Computed values

Hf$_{2}$Ti$_{3}$Ir in R-3m; PBEsol; unit cell volume (hexagonal axes, 18 atoms): 314.2 Å³
NbMo$_{3}$S$_{7}$Se in P3m1; PBE+D3(BJ); unit cell volume (12 atoms): 214.2 Å³
KLiS in P6$_{3}$/mmc; r2SCAN; unit cell volume: 136.4 Å³; number of formula units Z: 2; volume per atom: 22.73 Å³
Nb$_{3}$WO$_{8}$ in Pm-3m; HSE06; unit cell volume: 119.8 Å³; number of formula units Z: 1; volume per atom: 9.987 Å³